DFT results

[DFT (r2SCAN)] TbIrSi (space group Pnma): reflectivity at 450 nm = 41 %, reflectivity at 550 nm = 41 %, reflectivity at 633 nm = 42 %, reflectivity at 650 nm = 43 %
[DFT (r2SCAN)] MgPtZn (space group P-6m2): reflectivity at 450 nm = 61 %, reflectivity at 550 nm = 67 %, reflectivity at 633 nm = 68 %, reflectivity at 650 nm = 68 %
[DFT (r2SCAN)] Nb2VB6 (space group P6/mmm): reflectivity at 450 nm = 47 %, reflectivity at 550 nm = 60 %, reflectivity at 633 nm = 65 %, reflectivity at 650 nm = 66 %
[DFT (r2SCAN)] Ta3RuN (space group Cmcm): reflectivity at 450 nm = 54 %, reflectivity at 550 nm = 55 %, reflectivity at 633 nm = 56 %, reflectivity at 650 nm = 56 %
[DFT (r2SCAN)] Y2Ir2Ge (space group C2/c): reflectivity at 450 nm = 42 %, reflectivity at 550 nm = 44 %, reflectivity at 633 nm = 47 %, reflectivity at 650 nm = 48 %
[DFT (r2SCAN)] ScTa5C5 (space group C2/m): reflectivity at 450 nm = 47 %, reflectivity at 550 nm = 48 %, reflectivity at 633 nm = 46 %, reflectivity at 650 nm = 46 %
[DFT (r2SCAN)] NiGa5 (space group I4/mcm): reflectivity at 450 nm = 72 %, reflectivity at 550 nm = 73 %, reflectivity at 633 nm = 73 %, reflectivity at 650 nm = 72 %
[DFT (r2SCAN)] CaCu3Ga4 (space group P4/mmm): reflectivity at 450 nm = 61 %, reflectivity at 550 nm = 73 %, reflectivity at 633 nm = 69 %, reflectivity at 650 nm = 71 %
[DFT (r2SCAN)] SrCa2LaCo (space group P4/mmm): reflectivity at 450 nm = 49 %, reflectivity at 550 nm = 53 %, reflectivity at 633 nm = 53 %, reflectivity at 650 nm = 54 %
[DFT (r2SCAN)] Ca5Ag4 (space group C2/m): reflectivity at 450 nm = 65 %, reflectivity at 550 nm = 70 %, reflectivity at 633 nm = 70 %, reflectivity at 650 nm = 70 %
[DFT (r2SCAN)] CuAgSn4 (space group C2/c): reflectivity at 450 nm = 76 %, reflectivity at 550 nm = 78 %, reflectivity at 633 nm = 78 %, reflectivity at 650 nm = 78 %
[DFT (r2SCAN)] Sr3Pt2Sn4 (space group C2/m): reflectivity at 450 nm = 50 %, reflectivity at 550 nm = 45 %, reflectivity at 633 nm = 46 %, reflectivity at 650 nm = 48 %
[DFT (r2SCAN)] Cu5Zn2Ga2 (space group C2/m): reflectivity at 450 nm = 55 %, reflectivity at 550 nm = 62 %, reflectivity at 633 nm = 73 %, reflectivity at 650 nm = 75 %
[DFT (r2SCAN)] Mg2ZnGa (space group Amm2): reflectivity at 450 nm = 79 %, reflectivity at 550 nm = 74 %, reflectivity at 633 nm = 77 %, reflectivity at 650 nm = 77 %
[DFT (r2SCAN)] LaYbZn2 (space group Fm-3m): reflectivity at 450 nm = 68 %, reflectivity at 550 nm = 56 %, reflectivity at 633 nm = 55 %, reflectivity at 650 nm = 54 %
[DFT (r2SCAN)] Zr5Ru6Sb (space group Immm): reflectivity at 450 nm = 51 %, reflectivity at 550 nm = 51 %, reflectivity at 633 nm = 50 %, reflectivity at 650 nm = 49 %
[DFT (r2SCAN)] HfAg3Zn12 (space group P4/mmm): reflectivity at 450 nm = 71 %, reflectivity at 550 nm = 70 %, reflectivity at 633 nm = 69 %, reflectivity at 650 nm = 71 %
[DFT (r2SCAN)] Pd2SnGe (space group P21/m): reflectivity at 450 nm = 54 %, reflectivity at 550 nm = 58 %, reflectivity at 633 nm = 59 %, reflectivity at 650 nm = 59 %
[DFT (r2SCAN)] Ca2MgZn3In4 (space group P-4m2): reflectivity at 450 nm = 60 %, reflectivity at 550 nm = 58 %, reflectivity at 633 nm = 61 %, reflectivity at 650 nm = 62 %
[DFT (r2SCAN)] Sr2Cu4As3P (space group P-4m2): reflectivity at 450 nm = 37 %, reflectivity at 550 nm = 26 %, reflectivity at 633 nm = 35 %, reflectivity at 650 nm = 37 %
[DFT (r2SCAN)] Pt4Cu5Ag (space group Pmmm): reflectivity at 450 nm = 55 %, reflectivity at 550 nm = 61 %, reflectivity at 633 nm = 63 %, reflectivity at 650 nm = 63 %
[DFT (r2SCAN)] La3Ag9Al2 (space group Immm): reflectivity at 450 nm = 58 %, reflectivity at 550 nm = 65 %, reflectivity at 633 nm = 66 %, reflectivity at 650 nm = 66 %
[DFT (r2SCAN)] ScCuSn (space group P63mc): reflectivity at 450 nm = 46 %, reflectivity at 550 nm = 53 %, reflectivity at 633 nm = 60 %, reflectivity at 650 nm = 59 %
[DFT (r2SCAN)] thulium (Tm) (space group Fm-3m): reflectivity at 450 nm = 53 %, reflectivity at 550 nm = 51 %, reflectivity at 633 nm = 51 %, reflectivity at 650 nm = 51 %
[DFT (r2SCAN)] Zr2Pd3Ga4 (space group Cmce): reflectivity at 450 nm = 42 %, reflectivity at 550 nm = 50 %, reflectivity at 633 nm = 55 %, reflectivity at 650 nm = 55 %
[DFT (r2SCAN)] TiIr3Ga2 (space group P4/mmm): reflectivity at 450 nm = 46 %, reflectivity at 550 nm = 50 %, reflectivity at 633 nm = 51 %, reflectivity at 650 nm = 52 %
[DFT (r2SCAN)] Sc4CuS2 (space group Cmcm): reflectivity at 450 nm = 34 %, reflectivity at 550 nm = 41 %, reflectivity at 633 nm = 46 %, reflectivity at 650 nm = 47 %
[DFT (r2SCAN)] MgZn2-type W2Ni3Si: reflectivity at 450 nm = 53 %, reflectivity at 550 nm = 55 %, reflectivity at 633 nm = 57 %, reflectivity at 650 nm = 57 %
[r2SCAN+rVV10] Ba4BiBr3 (space group Cmmm): reflectivity at 450 nm = 18 %, reflectivity at 550 nm = 17 %, reflectivity at 633 nm = 11 %, reflectivity at 650 nm = 11 %
[DFT (r2SCAN)] YPd2Ag (space group P4/mmm): reflectivity at 450 nm = 53 %, reflectivity at 550 nm = 55 %, reflectivity at 633 nm = 56 %, reflectivity at 650 nm = 56 %
[DFT (r2SCAN)] Mn4GaAlC2 (space group P-6m2): reflectivity at 450 nm = 46 %, reflectivity at 550 nm = 57 %, reflectivity at 633 nm = 53 %, reflectivity at 650 nm = 52 %
[DFT (r2SCAN)] Sc2RuZn (space group P4/mmm): reflectivity at 450 nm = 42 %, reflectivity at 550 nm = 48 %, reflectivity at 633 nm = 49 %, reflectivity at 650 nm = 49 %